Ag2TiS3 [Cc] by DFT (PBEsol) => unit cell volume 519.7 Å³, number of formula units Z 4
NaAg2GaCl6 [R3] by PET-OMat-S (machine-learned potential) => unit cell volume (hexagonal axes) 716.1 Å³, number of formula units Z 3
CsRbLi4Bi2 [Pmm2] by DFT (PBEsol) => unit cell volume (8 atoms) 251.5 Å³
CrNbS4 [P-6m2] by DFT-LDA (remark: doubtful) => unit cell volume 98.69 Å³, number of atoms in the cell 6